DFT results

* SrAl2Te4 [I422, tetragonal]: r2SCAN and r2SCAN+rVV10 (remark: signs depend on the cell's orientation) bare electronic contribution to r41 0.00 pm/V
* niobia [P2_12_12_1, orthorhombic]: DFT-r2SCAN (remark: signs depend on the cell's orientation) bare electronic contribution to r52 -0.11 pm/V, bare electronic contribution to r41 -0.12 pm/V, bare electronic contribution to r63 -0.12 pm/V
* K4Al3Si3O12Cl sodalite: DFT-r2SCAN (remark: signs depend on the cell's orientation) bare electronic contribution to r41 0.01 pm/V
* CdZnTe2 [P3m1, trigonal]: r2SCAN and r2SCAN+rVV10 (remark: signs depend on the cell's orientation) bare electronic contribution to r33 -5.28 pm/V, bare electronic contribution to r51 1.58 pm/V, bare electronic contribution to r13 1.63 pm/V, bare electronic contribution to r22 0.26 pm/V